Simulation summary

## MoNbZrN₃ (No. 164)
r2SCAN results
unit cell volume: 130.2 Å³
number of formula units Z: 2
volume per atom: 10.85 Å³

## ZrLa₂CaO₆ (No. 4)
r2SCAN results
cell volume V (20 atoms): 300.4 Å³
volume per atom: 15.02 Å³